Calculated properties

Within DFT-r2SCAN, MgZnSe2 in I-42d is found to have a bulk modulus of 57 GPa.
Within r²SCANh, KLiSn2Te3 in Pmn2_1 is found to have a formation energy from the elements of -0.68 eV atom⁻¹.
Hf3Zn3N in Fd-3m (at 300 K) was studied in DFT-r2SCAN, where its median free path of the heat carriers equals 35 nm, its median velocity of the phonons responsible for heat conduction equals 2.4 km s⁻¹ and its κ-weighted median phonon relaxation time equals 18 ps.
LiFe3Ni12 in P4/mmm was studied in DFT-r2SCAN, where its formation energy from the elements equals -0.09 eV atom⁻¹.